Simulation summary

We ran r²SCAN on the calcium ruthenium oxide Ca4RuO6 [R-3c, No. 167] and found that its formation energy per atom is -2.68 eV per atom.
When the Sr-Rh-Pt-Zn compound Sr2RhPt3Zn4 [P-4m2, No. 115] is calculated with r²SCAN, the G is 29.4 GPa, the E is 80.3 GPa, the Poisson's coefficient ν is 0.36, the density is 9.69 g/cc, the bulk modulus (K) is 97.5 GPa and the universal anisotropy is 0.66.
We ran r²SCAN on the Ti-Au-Zn compound TiAu3Zn [C2/m, No. 12] and found that its abs(m_spin) on Ti (SOC) is 0.99 Bohr magnetons and its net spin moment with SOC is 1.31 μB per formula unit.
We ran r2SCAN+rVV10 on the yttrium copper telluride YCuTe2 [Pnma, No. 62] and found that its average Bader charge of Y is 1.82 e, its average Bader charge of Cu is 0.17 e and its average Bader charge of Te is -0.99 e.
When the La-Ag-Zn compound La2Ag2Zn3 [C2/m, No. 12] is calculated with r²SCAN, the NN Zn–Zn separation is 2.55 Å, the nearest-neighbour bond length d(Ag–Zn) is 2.74 Å and the nearest-neighbour bond length d(La–Ag) is 3.10 Å.
When Ba2F2S3V [Pnma, No. 62] is calculated with r2SCAN and HSE06, the wavenumber of the highest-lying longitudinal polar phonon is 527 1/cm.
When Co10AlB3 [Fm-3m] is calculated with r²SCAN (remark: metallic, and in good metals electrons carry most of the heat), the ratio of bulk to shear moduli (K/G) is 2.71, the compressional wave velocity is 6.54 km/s, the vt is 3.25 km/s, the Debye sound velocity vD is 3.65 km/s, the ΘD is 507 K and the κph,min is 1.6 W/m·K.
We ran r²SCAN on the Sr-Mg-Ag-Zn compound SrMgAg4Zn2 [R-3m, No. 166] and found that its worst-axis ρ0λ is 19.1 ×10⁻¹⁶ Ω m².
We ran r²SCAN on the Zn-Ga compound Zn5Ga2 [I4/mmm, No. 139] and found that its partial DOS of Zn 3d states at EF per eV and Zn atom is 0.009, its partial DOS of Ga 4s states at EF per eV and Ga atom is 0.088 and its partial DOS of Ga 4p states at EF per eV and Ga atom is 0.26.
We ran r²SCAN on Al9BCaO18Zr [P63/m, No. 176] and found that its bulk modulus is 219 GPa.
We ran HSE on Cl2Cs2N2O6Pb [I41/amd, No. 141] and found that its ion-clamped dielectric constant is 2.93, its optical index n is 1.71, its optical birefringence is 0.059, its reflectance R (hν < Eg) is 0.069 and its electronic polarizability is 25.0 Å³ per formula unit.
We ran r²SCAN on the Ca-Sc-Zn-Ga compound CaScZnGa [F-43m, No. 216] and found that its average volume of calcium atoms by Bader partitioning is 13.4 Å³, its average volume of scandium atoms by Bader partitioning is 13.9 Å³, its average volume of zinc atoms by Bader partitioning is 26.0 Å³ and its average volume of gallium atoms by Bader partitioning is 30.8 Å³.